DFT results

Calculations on tetragonal PbBi2Ta2O9 with r2SCAN meta-GGA yield a total magnetic moment per formula unit of 0.00 μB.